First-principles data

rev-vdW-DF2 gives SrN2 (I4/mmm) a unit-cell volume (Z = 2) of 91.81 Å³.
r²SCAN+rVV10 gives Cs2ScPaTe4 (P2/m, monoclinic) a volume of the unit cell of 299.4 Å³ and a number of formula units Z of 1.
PET-OMat-S (machine-learned potential) gives SrNi2Ge2 (I4/mmm, tetragonal) a unit cell volume of 180.9 Å³, a number of formula units Z of 2 and a volume per atom of 18.09 Å³.
HSE06 gives manganese sesquioxide (Mn2O3) (C2/c, monoclinic) a unit cell volume of 832.8 Å³ and a number of atoms in the cell of 80.
MACE-MPA-0 (machine-learned potential) predicts that vanadium nitride (VN) (P-62m, hexagonal) has a unit cell volume (6 atoms) of 55.60 Å³.
r²SCAN+rVV10 gives TaOAt2 (C2/m, monoclinic) a unit cell volume of 455.5 Å³ and a number of formula units Z of 4.
PET-OMat-S (machine-learned potential) predicts that Fe2AlSe2 (I4/mmm) has a unit cell volume of 177.4 Å³ and a number of atoms in the cell of 10.
r2SCAN gives MgZrWO6 (P42nm, tetragonal) a conventional cell volume (Z = 2) of 209.2 Å³.